formula & symmetry & system & functional & remark & result \\
\hline
Sb$_6$AlN$_3$As$_4$ & R3m, rhombohedral & - & HSE06 hybrid DFT & - & calculated E$_{gap}$ 0.00 eV \\
CaMnSi2O6 & R-3 & -2% uniaxial strain along [11-20] & HSE06 hybrid DFT & - & lowest optical phonon frequency at Γ (imaginary shown as negative) 134.3 cm^-1 \\
ScGe & P2$_1$/m, monoclinic & - & SOGGA & - & mean atomic volume 18.5 Å³ per atom \\
HfCo6As4 & P-6m2 & neutral O interstitial, 33-atom cell & HSEsol & - & DOS within ~0.4 eV of E$_F$ 0.444 states/eV per atom \\
As$_2$Te$_2$S & R$\bar{3}$m, rhombohedral & holes & HSE06 + SOC & - & thermoelectric power at 300 K and a carrier density of 1e+18 cm⁻³ 572 μV/K; thermoelectric power at 300 K and a carrier density of 1e+19 cm⁻³ 375 μV/K; thermoelectric power at 300 K and a carrier density of 1e+20 cm⁻³ 190 μV/K; thermoelectric power at 300 K and a carrier density of 1e+21 cm⁻³ 65 μV/K \\
Ca2NiSi & Amm2 & - & r2SCAN meta-GGA & the magnetic order is undecided & largest local moment 0.15 μ_B; J$_s$ 0.00 T; magnitude of the spin polarization at the Fermi level 0.00 %; min(E$_{non}$-FM) − E$_{FM}$ -1 meV per magnetic atom \\
Ag$_2$Mo$_3$Te$_3$O$_{16}$ & C2, monoclinic & - & r2SCAN meta-GGA & - & Bader volume averaged over Ag sites 19.6 Å3; Bader volume averaged over Mo sites 9.1 Å3; Bader volume averaged over Te sites 17.3 Å3; Bader volume averaged over O sites 14.0 Å3 \\
Ca$_3$YCuSi$_7$ & P$\bar{6}$m2, hexagonal & - & r2SCAN meta-GGA & - & D$_{calc}$ 3.29 g/cm³; decomposition energy ΔE$_d$ (compound minus competing phases) 46 meV atom⁻¹; cohesion energy 4.42 eV atom⁻¹; DOS at E$_F$ 0.38 per eV per atom \\
P42/nmc HfO2(101) on I4/mmm La2O2Te(101) & - & - & r²SCAN+rVV10 & - & work of separation W$_{sep}$ 0.70 J/m²; closest atomic contact across the interface 2.63 Å; dipole-induced potential shift at the interface 1.36 eV \\
CaNdNi6 & R3m & - & r2SCAN meta-GGA & 4f moments left out; the magnetic order is undecided & largest local moment 0.50 μ_B; J$_s$ 0.16 T; magnitude of the spin polarization at the Fermi level 47 %; min(E$_{non}$-FM) − E$_{FM}$ 1 meV per magnetic atom \\
Ag$_3$NbTe$_2$Se$_2$ & Cmm2, orthorhombic & 300 K & r²SCAN+rVV10 & - & lattice thermal conductivity 2.0 W/(m·K); isotopically pure κ$_{ph}$ 2.0 W/(m·K); phonon thermal conductivity κ$_{ph}$ in grains of size 100 nm 1.1 W/(m·K); lattice thermal diffusivity α$_L$ 1.5 mm²/s; C$_V$ 1.32 MJ/(m³ K); mode-heat-capacity-weighted average anharmonic linewidth as a percentage of frequency 2.7 \\
Li5MnH8 & Cmmm & - & r2SCAN meta-GGA & - & hole effective mass along [010] 15 mₑ; a-axis hole effective mass 29 mₑ; effective mass of holes in the c direction 42 mₑ \\
NbIrSe$_4$ & Cm, monoclinic & - & r²SCAN+rVV10 and r²SCAN & signs depend on the cell's orientation & piezoelectric tensor component e$_{11}$ -0.07 C/m2; piezoelectric tensor component e$_{12}$ -0.05 C/m2; piezoelectric tensor component e$_{13}$ 0.23 C/m2; piezoelectric tensor component e$_{15}$ -0.03 C/m2; piezoelectric tensor component e$_{24}$ 0.47 C/m2; piezoelectric tensor component e$_{26}$ -0.38 C/m2 \\
CrNi$_8$ & I4/mmm, tetragonal & - & r2SCAN meta-GGA & - & shortest Ni–Ni distance 2.46 Å; d$_{NN}$(Cr–Ni) 2.48 Å \\
LaMg2SnN & P4/mmm & - & r2SCAN meta-GGA & - & unscreened plasma energy of the conduction electrons 1.82 eV; minimum unscreened plasma energy over polarizations 0.97 eV; lowest-energy plasmon 11.68 eV; total solar absorptance of an opaque surface 56 %; T$_{lum}$ (film thickness 10 nm) 27 %; spectral width of the indefinite-permittivity range 0.00 eV \\
La2Y2CBi2 & I4/mmm & - & r²SCAN+rVV10 & - & ratio of absorption cross-section to particle volume for a small sphere suspended in water at wavelengths of 400 to 700 nm 13 μm²/μm³; ratio of absorption cross-section to particle volume for a small sphere suspended in water at wavelengths of 700 to 1350 nm 10 μm²/μm³ \\